formula & symmetry & theory & result \\
\hline
potassium tantalum niobium oxide (K₂TaNbO₆) & P4/mmm, tetragonal & PET-MAD-S 1.6 (machine-learned potential) & unit cell volume (10 atoms) 127.8 Å³ \\
sodium barium iron oxide (NaBaFe₂O₆) & P4/mmm, tetragonal & r2SCAN meta-GGA & unit cell volume (10 atoms) 112.3 Å³; volume per atom 11.23 Å³ \\
indium arsenate & Cmmm, orthorhombic & DFT (PBEsol) & unit cell volume 133.8 Å³; number of atoms in the cell 12 \\
AlBN₂ & P3̄m1, trigonal & r2SCAN+rVV10 & unit cell volume (Z = 2) 98.43 Å³; volume per atom 12.30 Å³ \\